Simulation summary

Sr2MgBi2 (Cmc21, #36) was studied in PBEsol, where its conventional cell volume equals 693.9 Å³, its number of atoms in the cell equals 20 and its volume per atom equals 34.70 Å³.
NaF3 (R-3m) was studied in HSE06, where its conventional cell volume (hexagonal axes, Z = 3) equals 144.8 Å³.
La6As3P (Cm, #8) was studied in MACE-MPA-0 (machine-learned potential), where its unit cell volume (20 atoms) equals 666.7 Å³.
Within SevenNet-0 (machine-learned potential), InGa3Al2P6 (P3m1, #156) is found to have a unit cell volume (Z = 1) of 260.4 Å³.
Ti6ReMoNi4 (I4/mmm, #139) was studied in PBEsol, where its unit cell volume equals 330.5 Å³, its number of formula units Z equals 2 and its volume per atom equals 13.77 Å³.
Within PBEsol, ScNi2Pt2Au (Imm2, #44) is found to have a unit cell volume of 176.2 Å³, a number of formula units Z of 2 and a volume per atom of 14.68 Å³.
YbSbO4 (Pnc2, #30) was studied in HSE06, where its unit cell volume (12 atoms) equals 149.5 Å³.
Ni6AuCu2Sn3 (P-3m1, #164) was studied in PBEsol, where its unit-cell volume (Z = 1) equals 159.7 Å³.